Task: estimate the HISS result for LaCd2HgSi (I4mm).
Answer: cell volume V (10 atoms) 232.5 Å³

Task: estimate the r2SCAN meta-GGA result for monoclinic Ge2PdY2 (#12).
Answer: cell volume V 416.8 Å³, number of formula units Z 4 and volume per atom 20.84 Å³

Task: estimate the r2SCAN meta-GGA result for ScGeO2(BO3) (Cc).
Answer: cell volume V 320.6 Å³ and number of formula units Z 4

Task: estimate the r2SCAN meta-GGA result for Cu2Mg(PO4)2 (C2).
Answer: cell volume V 284.4 Å³ and number of formula units Z 2

Q: What does r2SCAN meta-GGA give for orthorhombic BiCa2O6P (#36)?
A: The cell volume V is 563.2 Å³ and the number of atoms in the cell is 40.

Q: What does r2SCAN meta-GGA give for Ti2GaN (R3m)?
A: The cell volume V (hexagonal axes) is 154.9 Å³ and the number of formula units Z is 3.

Q: What does WC give for hexagonal AgGe2Li (#187)?
A: The cell volume V (Z = 1) is 126.4 Å³.

Q: What does DFT (PBEsol) give for WAlSe4 (Cmmm)?
A: The cell volume V is 261.9 Å³ and the number of atoms in the cell is 12.

Q: What does r2SCAN meta-GGA give for tetragonal BaBiPRu2 (#107)?
A: The cell volume V (10 atoms) is 232.5 Å³ and the volume per atom is 23.25 Å³.

Q: What does DFT (PBEsol) give for Al3Te2Se2 (C2/m)?
A: The cell volume V (14 atoms) is 321.3 Å³.

Task: estimate the r²SCAN+U result for CaMnAl2O6 (P21/c).
Answer: cell volume V (Z = 8) 780.8 Å³

Task: estimate the rVV10 result for triclinic C15H26O3S (#1).
Answer: cell volume V (45 atoms) 363.6 Å³ and volume per atom 8.081 Å³

Task: estimate the rev-vdW-DF2 result for AuNCO (Cmcm).
Answer: cell volume V (16 atoms) 250.9 Å³

Q: What does r2SCAN meta-GGA give for trigonal IrRu2Sc3 (#164)?
A: The cell volume V is 196.0 Å³, the number of formula units Z is 2 and the volume per atom is 16.33 Å³.

Task: estimate the r2SCAN meta-GGA result for Na2RhSnO6 (P21/c).
Answer: cell volume V (20 atoms) 225.4 Å³

Task: estimate the r²SCAN+rVV10 result for C6H18AsCl2NSi2 (P-1).
Answer: cell volume V 667.2 Å³ and number of atoms in the cell 60

Task: estimate the DFT (PBE) result for tetragonal CuMo (#123).
Answer: cell volume V (Z = 1) 27.70 Å³

Q: What does SOGGA give for tetragonal FePd8 (#139)?
A: The cell volume V is 254.0 Å³ and the number of formula units Z is 2.

Q: What does PET-OMat-S (machine-learned potential) give for monoclinic BaBr4H2Sr (#6)?
A: The cell volume V is 236.0 Å³ and the number of formula units Z is 1.

Q: What does PW91 give for trigonal GaInP2 (#156)?
A: The cell volume V (4 atoms) is 95.97 Å³ and the volume per atom is 23.99 Å³.

Q: What does DFT (PBEsol) give for monoclinic Ir2Se6V (#12)?
A: The cell volume V is 343.3 Å³ and the number of atoms in the cell is 18.

Q: What does SevenNet-0 (machine-learned potential) give for trigonal Ba2CaO9Sn3 (#164)?
A: The cell volume V is 214.1 Å³ and the number of atoms in the cell is 15.

Q: What does HSE06 hybrid DFT give for monoclinic Cd5HgO6 (#12)?
A: The cell volume V is 317.6 Å³ and the number of formula units Z is 2.

Task: estimate the r2SCAN meta-GGA result for orthorhombic CoGe2Mg (#63).
Answer: cell volume V (16 atoms) 240.8 Å³ and volume per atom 15.05 Å³